Simulation summary

monoclinic CaIn₄ [C2/m] by r2SCAN -> field gradient Vzz (Ca) 1.18 ×10²¹ V/m², field gradient's asymmetry (Ca) 0.61, quadrupole coupling size (Ca) 1.17 MHz, highest NQR line (Ca) 0.240 MHz
Ba3Au2P4 [C2/m] by r2SCAN+rVV10 -> states at the Fermi level 0.36 per eV per atom
trigonal SnSi₃ [P3̄m1], under an applied pressure of 6 GPa by mBJ -> calculated smallest direct gap 0.696 eV
Ca3Al2P4 [C2/c] by r2SCAN -> energy above hull 0.0 meV/atom, cohesive energy 4.19 eV/atom, density 2.47 g/cm³; vs lab value: density 2.474 g/cm³ (monoclinic, 200 K, calculated from X-ray cell)
monoclinic Ca₃Mg₇Au₄ [C2/m] by r2SCAN -> nearest neighbours (Mg–Au) 2.73 Å, nearest neighbours (Ca–Au) 3.14 Å
cubic AuCdCuZn [F4̄3m] by PBEsol -> lowest optical phonon at the zone centre (negative if imaginary) 103.8 cm⁻¹
monoclinic Co₂TeO₃ [C2/c], 600 K by r2SCAN+U -> lattice thermal conductivity within one 100 nm grain (a) 3.1 W/(m K), lattice thermal conductivity within one 100 nm grain (b) 1.1 W/(m K), lattice thermal conductivity within one 100 nm grain (c) 2.0 W/(m K)
trigonal SrMg₂(PO₄)₂ [P3̄] by r2SCAN -> highest phonon frequency 1263 cm-1, highest longitudinal phonon frequency at gamma 1263 cm-1, mean phonon frequency 473 cm-1, Debye temperature of the mean phonon frequency 908 K, widest phonon gap 274 cm-1, zero point energy 88.0 meV/atom
monoclinic Sb₂O₂S [P2₁/m] by r2SCAN+D4 -> volume 22 Å³/atom
tetragonal Pd₈Au [I4/mmm] by r2SCAN -> mean Bader charge (Pd) 0.02 e, mean Bader charge (Au) -0.16 e
orthorhombic TaRu₂ [Pnma], spin-orbit: if heavy by Ziman's formula (on r2SCAN's electron-phonon coupling, with PBEsol's spin-orbit correction) -> rise of the phonon-limited resistivity with temperature at 300 K in r2SCAN, with any correction for spin-orbit coupling 0.363 % per K
orthorhombic Ca₄Cu₃Zn [Pmm2] by r2SCAN -> phonon energy below which half of the resistivity at 77 K lies 11 meV
monoclinic Sr₂GeO₄ (strontium orthogermanate) [P2₁/c], N replacing O, Wyckoff 4e, x = 0.28, y = 0.52, z = 0.06 by r2SCAN with HSE06 band edges -> emission width at 300 K (hole capture at charge -1) 0.66 eV
Ag2SbS3 [Immm] by r2SCAN -> wavelength (dip in reflectance) 740 nm, reflectance (dip in reflectance) 32 %
tetragonal Na₂CaFeO₄ [I4̄] by r2SCAN+U shifted to the HSE06 gap -> refractive index at 589 nm (across c) 2.09, refractive index at 589 nm (along c) 1.76
monoclinic RbLiZrTe₃ [P2₁/m] by r2SCAN+rVV10 -> hole mass (along b) 0.33 m_e, hole mass (at 2° from [101]) 0.42 m_e, hole mass (at 4° from [10−1]) 7.4 m_e
triclinic BaB₂Te₂S₆ [P1̄] by r2SCAN+rVV10 -> band centre from the valence band top (filled shells, Te 5p) -3.34 eV, electrons per atom (filled shells, S 3p) 4.5, band centre from the valence band top (filled shells, S 3p) -2.98 eV
monoclinic CeTi₂O₆ [C2/c], holes by r2SCAN + SOC -> Seebeck coefficient at 900 K (doping 1e+18 per cm³) 854 μV/K, Seebeck coefficient at 900 K (doping 1e+19 per cm³) 657 μV/K, Seebeck coefficient at 900 K (doping 1e+20 per cm³) 459 μV/K, Seebeck coefficient at 900 K (doping 1e+21 per cm³) 263 μV/K
monoclinic Gd₂Re₂Si₂B [C2/m] by r2SCAN -> resistivity times mean free path along worst axis 30.5 ×10⁻¹⁶ Ω m², spin polarisation of current 28 %
TiNb2B4 [Immm], (101) surface by r2SCAN -> work function 4.1 eV
trigonal NbVRuC [P3̄m1] by PBEsol -> energy of formation -0.4 eV/atom
V₂Te₂O₇F₂ in bilayer form by r2SCAN+rVV10 (remark: this method failed a lab check: normal stiffness) -> normal stiffness 157 GPa/nm
monoclinic Ca₃Zn₂P₄ [C2/m] by r2SCAN -> field gradient Vzz (Zn) 2.47 ×10²¹ V/m², field gradient's asymmetry (Zn) 0.46, quadrupole coupling size (Zn) 7.28 MHz, highest NQR line (Zn) 2.10 MHz
P63/mmc PtSb(10-10) on Pm-3m KMgH3(100) by r2SCAN+rVV10 -> shortest distance across 1.89 Å, interface dipole 2.70 eV
Na4P3 [Cmcm] by r2SCAN -> highest phonon frequency 480 cm-1, mean phonon frequency 182 cm-1, Debye temperature of the mean phonon frequency 349 K, widest phonon gap 128 cm-1, zero point energy 33.9 meV/atom, isochoric specific heat at 298 K 0.875 J/(g K)
monoclinic Ag₂MnV₂Te₆ [C2/m] by r2SCAN+rVV10 -> field gradient Vzz (V) -0.83 ×10²¹ V/m², field gradient's asymmetry (V) 0.31, quadrupole coupling size (V) 1.04 MHz, highest NQR line (V) 0.221 MHz
rhombohedral Rb₃CeY₃Se₈ [R3̄m] by r2SCAN+rVV10 shifted to the HSE06 gap -> calculated onset above band gap 0.41 eV, onset of direct absorption at 10 per μm 2.61 eV, direct absorption at 589 nm 0.068 per μm, efficiency of an ideal solar cell 0.5 μm thick by direct absorption 13.5 %
tetragonal Pd₃ZnAl₂ [P4/mmm] by r2SCAN -> states at the Fermi level 0.33 per eV per atom
Pb5S4Se [R3m] by HSE06 -> calculated smallest direct gap 2.573 eV
Mg2B2O5 [P-1], at 300 K by r2SCAN -> frequency below which heat is carried in 100 nm grains (50%) 133 cm-1, frequency below which heat is carried in 100 nm grains (90%) 295 cm-1
Fr2CuMoCl6 [Fm-3m] by r2SCAN+U+rVV10 -> sizes of spin moments (with spin-orbit coupling, Mo) 2.23 μB
hexagonal LiTaO₂ [P6₃/mmc], (101̄0) facet, Ta (out of TaO₂) termination above 2 O (out of TaO₂) and 2 Li by r2SCAN -> calculated gap at face 0.00 eV